compound & symmetry & functional & net magnetic moment [μB/formula unit] \\
\hline
AcGaSiH & P3m1, No. 156 & DFT (r2SCAN) & 0.00 \\